DFT results

Formula	Symmetry	Functional	Result
Cd4S3Se2Sn	No. 44	PBEsol	volume of the unit cell 427.5 Å³; number of formula units Z 2; volume per atom 21.38 Å³
AgAlCu2	No. 166	PET-MAD-S 1.6 (machine-learned potential)	volume of the unit cell (hexagonal axes) 325.2 Å³; number of atoms in the cell 24
NiRu8	No. 139	HSE06	volume of the unit cell (18 atoms) 233.6 Å³; volume per atom 12.98 Å³
I4K2NaRb	No. 10	PET-MAD-S 1.6 (machine-learned potential)	volume of the unit cell 344.2 Å³; number of formula units Z 1